Compound, Symmetry, System, Functional, Volume [Å³/atom]
yttrium scandium nitride (YSc2N3), P-3m1, -, r2SCAN+rVV10, 12.4
Ag3Zn intermetallic, P6_3/mmc, -, r²SCAN, 16.4
Ag2Cu3Al2 intermetallic, C2/m, uniaxial strain ε = -1% along [001], PET-MAD-S 1.6 (machine-learned potential), 13.9
Cd8Zn7BeTe12Se4, P1, -, HSEsol, 28.8